We ran r2SCAN+rVV10 on AsBiSn2 [R-3m] and found that its reflectivity at 450 nm is 85 %, its reflectivity at 550 nm is 86 %, its reflectivity at 633 nm is 85 % and its reflectivity at 650 nm is 85 %.
We ran MACE-MPA-0 (machine-learned potential) on neutral v_Bi (10-fold site) in Bi3Sr2 [Pnna] (supercell of 40 atoms, under bismuth-rich conditions) and found that its defect formation enthalpy ΔHf is 0.97 eV.
When rock-salt CHf [Fm-3m] is calculated with r2SCAN+D4, the G (polycrystalline average) is 197 GPa, the isotropic modulus of elasticity E is 468 GPa, the Poisson coefficient ν in the isotropic approximation is 0.185, the stiffness matrix element C11 is 528 GPa, the stiffness matrix element C12 is 108 GPa and the stiffness matrix element C13 is 108 GPa. Experiment gives it a shear modulus of 179 GPa (ceramic, 298 K, self-bonded sintered compact), a Young's modulus of 424 GPa (rock salt), a Poisson's ratio of 0.18 (cubic), a C11 of 500 GPa (B1 NaCl, 298 K) and a C12 of 114 GPa (B1 NaCl, 298 K).
We ran r²SCAN on AsBaO6V [P21/c] and found that its high-frequency dielectric constant ε∞ (r2SCAN) is 3.57.
When CaPt3P [P4/nmm] is calculated with PBEsol+SOC, the plasma frequency is 3.5 eV, the RMS Fermi speed is 0.42 ×10⁶ m/s, the density of states at the Fermi level for both spins is 0.45 per eV per atom, the electron–phonon mass-enhancement parameter λ is 0.82, the electron–phonon transport coupling constant λtr is 0.72 and the phonon energy ħω where cumulative λtr(ω) reaches λtr/2 is 9.1 meV.
We ran HSE06+SOC on the MgZnO (12.5% Mg)/ZnO heterojunction, strained to ZnO (10−10) (remark: this method failed a lab check: barrier for holes) and found that its VBO (first layer relative to the second layer) is -0.107 eV.
We ran r²SCAN on the (010) surface of Ga2Ge2O7 [P21/c] (ending in O over O and Ga) and found that its surface energy γ is 1.07 J m-2.
When Na2NpPbS4 [P2/m] is calculated with HSE06, the theoretical energy gap is 1.68 eV.
When CuSiF6·4H2O [P21/c] is calculated with r2SCAN+U+rVV10, the shortest H–O distance is 0.97 Å, the shortest H–F distance is 1.61 Å, the shortest Si–F distance is 1.69 Å and the shortest Cu–O distance is 1.97 Å.
When MoTe2 monolayer/TiN (110) is calculated with r2SCAN+rVV10 with HSE06 band edges (remark: this method failed a lab check: a barrier's change between two contacts, against spectra), the n-type SBH is 0.357 eV and the p-type SBH is 1.019 eV.
We ran r²SCAN on GeRu3Y2 [R-3m] and found that its ΔHf is -0.48 eV atom⁻¹.
We ran BLYP on F2HfO3Sr2 [P4/nmm] and found that its theoretical energy gap is 3.81 eV.
We ran r2SCAN+rVV10 on Bi2KNa2Rb3 [P3m1] and found that its m*_DOS (electrons) is 0.10 m₀, its effective conduction band density of states (300 K) is 8.5e+17 cm⁻³, its energy offset of the second conduction band from the first is 1.72 eV, its valence-band hole effective mass is 2.0 m₀, its hole density-of-states effective mass is 3.1 m₀ and its Nv at 300 K is 1.4e+20 cm⁻³.
We ran r²SCAN on GdO3Sc [R-3c] and found that its ⟨μ_spin(Gd)⟩ including induced moments is 7 Bohr magnetons.
When Al2AsGa3P4 [R3m] (biaxially strained by +0.5% in the (0001) plane) is calculated with HSE06, the lattice constant a is 3.913 Å, the unit-cell edge length c is 47.60 Å, the density is 3.646 g/cm^3, the average nearest-neighbor distance is 2.376 Å, the minimum distance from Ga to its nearest neighbors is 2.369 Å and the maximum first-shell Ga–neighbour separation r_max is 2.454 Å.
We ran HSE06+SOC on the Al0.375Ga0.625As0.5625Sb0.4375/In0.375Al0.5Ga0.125As heterojunction, strained to InP (001) and found that its CBO (second layer relative to the first layer) is -0.271 eV, its VBO (first layer relative to the second layer) is 0.431 eV, its theoretical band gap Eg of the first layer is 1.216 eV and its theoretical band gap Eg of the second layer is 1.375 eV.
When Mg2MoN4W [P-6m2] is calculated with r²SCAN, the effective mass of conduction electrons within the a–b plane is 0.43 m₀.
When As3CNb4 [P63/mmc] (spin-orbit: if heavy) is calculated with r2SCAN with the coupling to phonons, the r2SCAN electronic specific heat coefficient γ, including any spin-orbit correction is 5.51 mJ/(mol K²).
We ran r²SCAN on NbCrSi [P-62m] (remark: metallic, and in good metals electrons carry most of the heat) and found that its bulk modulus divided by modulus of rigidity is 1.54, its P-wave velocity VP is 7.06 km s⁻¹, its shear sound velocity is 4.16 km s⁻¹, its Debye velocity is 4.61 km s⁻¹, its Debye characteristic temperature is 561 K and its minimal lattice thermal conductivity (k_min) is 1.4 W/m·K.
We ran r²SCAN on NpSi [Cmcm] and found that its size of the spin moment per neptunium atom with spin-orbit interaction included is 3.48 Bohr magnetons.
We ran r²SCAN on Nb3O8Rb [Pmmn] and found that its zz component of the Rb electric-field-gradient tensor in its principal axis system is 1.97 ×10²¹ V/m², its asymmetry parameter η of the Rb EFG tensor is 0.27, its magnitude of the Rb quadrupole coupling constant is 6.35 MHz and its highest zero-field quadrupole resonance frequency of the Rb nuclei is 3.22 MHz.
When Cs2Mo5O16 [C2/c] is calculated with r²SCAN, the zz component of the Cs electric-field-gradient tensor in its principal axis system is 6.81 ×10²¹ V/m², the asymmetry parameter η of the Cs EFG tensor is 0.39, the magnitude of the Cs quadrupole coupling constant is 0.565 MHz and the highest zero-field quadrupole resonance frequency of the Cs nuclei is 0.119 MHz.
We ran HSE06 on Ga substituting for Al (next to 6 Al, 3 Cu and 3 W) in WMoCu2Al8 [P312] (1 in 24) and found that its electronic density of states near the Fermi level (within about 0.4 eV) is 0.430 states/eV per atom.
When O2Pb [I41/amd] is calculated with GGA-PBEsol, the lowest zone-center optical phonon frequency (negative if imaginary) is 84.31 cm^-1.